Simulation summary

Calculations on PtGeSeS2 [C2/m] (at 600 K) with r2SCAN+rVV10 yield a median speed of heat-carrying phonons along the highest-κ direction of 2.6 km/s and a median lifetime of heat-carrying phonons along the direction of highest thermal conductivity of 13 ps. With r2SCAN+rVV10, we obtain for Ta2PdSe4S2 [C2/m] a formation energy of -0.86 eV/atom. Calculations on PtSnSb [P2/m] with r²SCAN yield a shortest Pt–Sb bond length of 2.65 Å and a shortest Pt–Sn bond length of 2.69 Å. Calculations on Hf3CuBi [C2/m] with r²SCAN yield a CIELAB lightness L* of 76, a CIE 1976 a* coordinate of 2, a b* (CIELAB color) of 3 and a CIELAB chroma of 3. Calculations on ZrTaV4 [F-43m] with r²SCAN yield a net magnetization of 0.23 T and a spin polarization at the Fermi level of -39 %. Calculations on Na6OTe2 [P-3m1] with PBEsol+D4 yield a Voigt–Reuss–Hill shear modulus of 17.15 GPa, an aggregate Young's modulus Y (VRH) of 42.51 GPa, an elastic stiffness constant C11 of 50.61 GPa, an elastic stiffness constant C12 of 15.53 GPa and an elastic stiffness constant C13 of 17.17 GPa. With r²SCAN, we obtain for Zr4Zn2N [Fd-3m] a compression modulus of 136 GPa. With r2SCAN with HSE06 band edges, we obtain for a Cu vacancy (V_Cu) in AgCu2SbS4 [I-42m] (in the growth that favours it most) an E_form (EF at midgap) of 0.33 eV. With r²SCAN, we obtain for Cu3Al [P63/mmc] a calculated density of 7.49 g/cm3, an energy relative to competing phases of -1 meV/atom, an atomization energy per atom of 4.02 eV/atom and a DOS(EF) of 0.30 per eV per atom. With r²SCAN, we obtain for NaBa4B10O18ClF2 [P21/c] a me* at 16° from a of 0.77 m_0, an electron mass parallel to the b-axis of 0.85 m_0 and a me* at 16° from the ab-plane normal of 0.90 m_0. With GGA-PBEsol, we obtain for cerium oxytelluride [P-3m1] a total magnetic moment per atom of 0.40 μB/atom. With HSE, we obtain for MgIn2HfO6 [R3] (-4.5% uniaxial strain along [11-20], other dimensions held) a lowest zone-center optical phonon frequency (negative if imaginary) of 129.3 cm^-1. Calculations on ZnSnN2 [P21/c] with r2SCAN+D3(BJ) yield a hole conductivity effective mass (directional harmonic mean) of 0.221 m_0 and a ΔE (vs. R3m phase) of -44.51 meV/atom. Calculations on NiAs-type BaO [P63/mmc] with rigid-ion Morse (force field) yield a lowest zone-center optical phonon frequency (negative if imaginary) of 85.10 cm^-1. With r²SCAN, we obtain for Hf3AsN [Cmcm] a DOS(EF) of 0.28 per eV per atom. With r2SCAN + SOC, we obtain for C14H12F3NO4 [P-1] a valence-band spin splitting of 0.00 meV, a valence-band spin-splitting strength αv of 0.00 eV Å, a spin-orbit-induced spin splitting in the conduction band of 0.00 meV and a coefficient α of the linear-in-k spin splitting in the conduction band of 0.00 eV Å.